Computed values

At the r2SCAN with HSE06 band edges level, Sn on Ge's site in zinc-blende GeSi (F-43m) (in the growth that favours it most) shows a formation energy with Fermi level at valence band top (charge 0) of 0.59 eV. According to r2SCAN with HSE06 band edges, the point defect Gd_Na in Na₃AsS₃ (P2₁3) (lattice site 4a (0.82 0.82 0.82), growth environment most favourable for its incorporation) (remark: further charges may be stable) has a formation energy with Fermi level at valence band top (charge 0) of 2.31 eV. According to r2SCAN with HSE06 band edges, As vacancy in Mg2AsN3 (Cmc21) (in equilibrium with the phases into which the crystal would decompose) (remark: further charges may be stable) has a formation energy with Fermi level at valence band top (charge +3) of 1.84 eV, a formation energy with Fermi level at valence band top (charge +2) of 2.62 eV, a formation energy with Fermi level at valence band top (charge +1) of 3.33 eV, a formation energy with Fermi level at valence band top (charge 0) of 5.62 eV, a formation energy with Fermi level at valence band top (charge -1) of 7.73 eV and a formation energy with Fermi level at valence band top (charge -2) of 11.41 eV. At the r2SCAN with HSE06 band edges level, the point defect Vac_Bi in Bi₃TaO₇ (P-1) (2i site at (0.27, 0.54, 0.87), under the growth conditions most favorable for the defect) shows a formation energy with Fermi level at valence band top (charge +2) of 2.08 eV, a formation energy with Fermi level at valence band top (charge +1) of 2.69 eV and a formation energy with Fermi level at valence band top (charge -3) of 5.84 eV. At the r2SCAN with HSE06 band edges level, the point defect Vac_Ti in Hf₇TiO₁₆ (P1) (under the most favorable growth conditions for the defect) shows a formation energy with Fermi level at valence band top (charge -4) of 12.96 eV. At the r2SCAN with HSE06 band edges level, Te on Sb's site in half-Heusler ScNiSb (F-43m) (in the growth that favours it most) shows a formation energy with Fermi level at valence band top (charge +1) of 0.04 eV and a formation energy with Fermi level at valence band top (charge 0) of 0.41 eV. At the r2SCAN+rVV10 with HSE06 band edges level, the point defect Seᵢ in Mg₃Se₂S (Cc) (under the most favorable growth conditions for the defect) (remark: further charges may be stable) shows a formation energy with Fermi level at valence band top (charge +3) of 0.35 eV, a formation energy with Fermi level at valence band top (charge +2) of 0.00 eV, a formation energy with Fermi level at valence band top (charge +1) of 0.97 eV and a formation energy with Fermi level at valence band top (charge 0) of 1.75 eV. According to r2SCAN+rVV10 with HSE06 band edges, F on O's site in C15H12Br2N2O3 (Cc) (site 4a at 0.22 0.09 0.71, in equilibrium with the phases into which the crystal would decompose) has a formation energy with Fermi level at valence band top (charge 0) of 1.63 eV and a formation energy with Fermi level at valence band top (charge -1) of 4.81 eV. According to r2SCAN with HSE06 band edges, Al on Zn's site in Zn3InGaO6 (R3m) (site 3a at 0 0 0.12, in the growth that favours it most) (remark: further charges may be stable) has a formation energy with Fermi level at valence band top (charge +1) of -2.46 eV. According to r2SCAN with HSE06 band edges, the point defect P_Se in ullmannite-type IrSbSe (under the most favorable growth conditions for the defect) has a formation energy with Fermi level at valence band top (charge 0) of 1.50 eV and a formation energy with Fermi level at valence band top (charge -1) of 1.51 eV. At the r2SCAN+rVV10 with HSE06 band edges level, the point defect Eu_Ag in Ag₂SnTeSe₂ (Cmc2₁) (under the most favorable growth conditions for the defect) (remark: further charges may be stable) shows a formation energy with Fermi level at valence band top (charge +1) of 0.36 eV. At the r2SCAN with HSE06 band edges level, the point defect Siᵢ in Al₂Si₂O₇ (C2/c) (under the most favorable growth conditions for the defect) shows a formation energy with Fermi level at valence band top (charge +4) of -9.01 eV, a formation energy with Fermi level at valence band top (charge +2) of -2.84 eV, a formation energy with Fermi level at valence band top (charge +1) of 2.17 eV, a formation energy with Fermi level at valence band top (charge 0) of 6.17 eV, a formation energy with Fermi level at valence band top (charge -1) of 11.15 eV and a formation energy with Fermi level at valence band top (charge -2) of 17.01 eV.